Computed values

tetragonal Be2GeSiAs4 [I-4, tetragonal], Al substituting for Ge (Al_Ge) by r2SCAN with HSE06 band edges -> (0/-) CTL above the VBM 0.04 eV, (0/-) CTL below the CBM 1.21 eV